{"formula": "V1 W1", "sg": "Fd-3m, #227", "case": "under biaxial strain of +1.5% in the (111) plane", "xc": "MS-PBEl", "electronic DOS in a window of about ±0.2 eV centered on the Fermi energy [states/eV per atom]": 0.893, "mean Fermi velocity ⟨vF⟩ [10⁵ m/s]": 5.128}
{"formula": "Al1 Cu1 Pd14", "sg": "Amm2, #38", "xc": "r2SCAN with spin–orbit coupling", "MCA constant [MJ/m³]": 0.20, "MCA energy [meV per magnetic atom]": 0.024, "spin magnetization μ₀M [T]": 0.16}